DFT results

Crystal & Space group & Theory & Result \\
\hline
ThCu₄Al₈ & I4/mmm, no. 139 & DFT-r2SCAN & energy above hull (E_hull) 14 meV atom⁻¹; cohesive energy per atom 4.17 eV/atom; Fermi-level density of states 0.36 per eV per atom; γ_band 10.9 mJ/(mol K²); density ρ 5.81 g cm⁻³; SOC-corrected formation energy -0.304 eV/atom \\
V₂Ni₃Pd & Pmm2, no. 25 & PBEsol+DMFT & Sommerfeld coefficient γ 18.522 mJ/(mol K²) \\
Ni4Rh3Ir & C2/m & DFT-r2SCAN & energy above hull (E_hull) 62 meV atom⁻¹; cohesive energy per atom 5.21 eV/atom; Fermi-level density of states 1.13 per eV per atom; γ_band 21.36 mJ/(mol K²); density ρ 12.21 g cm⁻³; SOC-corrected formation energy 0.047 eV/atom \\
Ag₂CdSiTe₃Se & Cm, no. 8 & r²SCAN+rVV10 & C_V at 50 K 96.0 J/(mol K); C_V at 100 K 148.0 J/(mol K); C_V at 200 K 180.8 J/(mol K); C_V at 298 K 190.4 J/(mol K); C_V at 600 K 196.8 J/(mol K); C_V at 1000 K 198.4 J/(mol K) \\